r2SCAN + SOC run on B1 Ca2 Cl1 N2 (Pnma), conduction electrons finished: max. power factor/τ (T = 300 K) = 8.1 ×10¹⁰ W/(m K² s), max. power factor/τ (T = 900 K) = 26 ×10¹⁰ W/(m K² s)
r2SCAN with HSE06 band edges run on Y3Si5 on Si(111) (remark: this method failed a lab check: a barrier's change on adding atoms) finished: Schottky barrier to the conduction band = 0.193 eV, Schottky barrier to the valence band = 0.926 eV